Crystal & Space group & Case & Method & Remark & Result \\
\hline
A15 AuNb3 & - & La incorporated on the Nb sublattice, 16.7% La & hybrid DFT (HSE06) & - & electronic DOS in a window of about ±0.4 eV centered on the Fermi energy 0.706 states/eV per atom \\
MgLa6Ge2Se14 & #143 & - & r2SCAN+rVV10 and r2SCAN & signs depend on the cell's orientation & piezoelectric stress coefficient e11 0.01 C m⁻²; piezoelectric stress coefficient e14 0.02 C m⁻²; piezoelectric stress coefficient e15 0.20 C m⁻²; piezoelectric stress coefficient e22 -0.02 C m⁻²; piezoelectric stress coefficient e31 0.45 C m⁻²; piezoelectric stress coefficient e33 -0.65 C m⁻² \\